Q: What does SevenNet-l3i5 (machine-learned potential) give for SnSe2 [Fd-3m]?
A: The volume of the conventional unit cell (48 atoms) is 1366 Å³.

Task: estimate the r²SCAN+rVV10 result for RbCuBr3 [Pbcn].
Answer: volume of the conventional unit cell (20 atoms) 577.4 Å³ and volume per atom 28.87 Å³

Task: estimate the BEEF-vdW result for MgCd3S3Se [Cm].
Answer: volume of the conventional unit cell (16 atoms) 426.3 Å³

Task: estimate the DFT (PBEsol) result for 2H-CuAlO2 [P63/mmc].
Answer: volume of the conventional unit cell (Z = 2) 79.26 Å³